First-principles data

Q: What does r2SCAN give for La3Ga2AlCr2O12 (space group No. 142) (temperature: 300)?
A: The four-phonon scattering rate of heat-carrying phonons normalized to their total rate at 300 K (Boltzmann equation, r2SCAN functional) is 3.3 % and the mean free path above which phonons carry half of the heat at 300 K (Boltzmann transport, r²SCAN) is 220.3 nm.